Simulation summary

Within SCAN, CsCl-type YCu is found to have a cell volume V (2 atoms) of 41.14 Å³ and a volume per atom of 20.57 Å³. LiBeN (space group P21/c) was studied in DFT-HSE06, where its conventional cell volume equals 100.1 Å³, its number of atoms in the cell equals 12 and its volume per atom equals 8.341 Å³.